Computed values

With r²SCAN, we obtain for Be8Si3 (Ibam, #72) a cell volume V of 437.8 Å³, a number of atoms in the cell of 44 and a volume per atom of 9.950 Å³.
Calculations on Ni2CoTa (P4/mmm, #123) with OFR2 yield a cell volume V of 47.10 Å³, a number of atoms in the cell of 4 and a volume per atom of 11.78 Å³.
Calculations on SnPt6W (P4/mmm, #123) with r²SCAN yield a cell volume V of 127.0 Å³ and a number of atoms in the cell of 8.
With GGA-PBEsol, we obtain for Sr2ZrSnO6 (Fm-3m) a cell volume V (Z = 4) of 550.0 Å³.